At the r2SCAN meta-GGA level, Y3CuZn2 [Cmmm] shows a cell volume (Z = 2) of 264.0 Å³.